First-principles data

Calculations on BaBi2O4 (C2/m, No. 12) with r2SCAN+D3(BJ)-ATM yield a volume of 19.3 Å³/atom.
With MACE-MPA-0+D3(BJ) (machine-learned potential), we obtain for BaCaBiTaO6 (R3) a volume of 15.2 Å³/atom.